First-principles data

[r2SCAN] HfFeC (P6̄2m) (remark: metallic, and in good metals electrons carry most of the heat): ratio of bulk modulus to shear modulus = 1.52, longitudinal sound velocity = 5.90 km s⁻¹, shear sound velocity = 3.49 km s⁻¹, average sound speed v_avg = 3.87 km s⁻¹, Debye temperature T_D = 515 K, κ_L,min = 1.4 W/m-K
[HSE06] NaPb2InCl6 (R3): theoretical smallest direct gap = 3.46 eV, theoretical fundamental gap including spin–orbit effects = 2.86 eV, theoretical min. direct gap (incl. SOC) = 3.05 eV
[r2SCAN+U] Mn₃V₂Si₃O₁₂ (P1̄): electron effective mass at 5° from [110] = 7.5 m₀, electron effective mass at 6° from [101] = 30 m₀, electron effective mass at 3° from [011] = 34 m₀
[SOGGA] YTi₃Al₈ (R3m): formation energy = -0.3 eV per atom
[r2SCAN] V₆CoIr (Pm3̄): cell volume per atom = 13 Å3/atom
[PBEsol] TiNi5Cu2 (I4/mmm), +0.8% biaxial strain in the (001) plane: cell volume per atom = 11 Å3/atom
[r2SCAN+U] MnTi₂O₅ (Cmcm): formation energy relative to the convex hull = 16 meV atom⁻¹, density ρ = 4.04 g/cm3
[r2SCAN] CsSb(SO₄)₂ (P2₁2₁2₁): theoretical smallest direct gap = 4.76 eV, theoretical fundamental gap including spin–orbit effects = 4.65 eV
[PBEsol] Pb2CdSnSe4 (P2/m): lowest ω_opt(Γ) (< 0 if imaginary) = 33.54 cm⁻¹
[r2SCAN] K2CuF4 (Cmce): electron band mass = 6.50 m₀
[r2SCAN+U] Ba2CoSi2O7 (C2/c), (110) surface, ending in O over O and Si: site-projected magnetic moment of the outermost Co atoms = 2.50 μ_B
[r2SCAN] Nb4Ge2C (Fd-3m): incompressibility = 211 GPa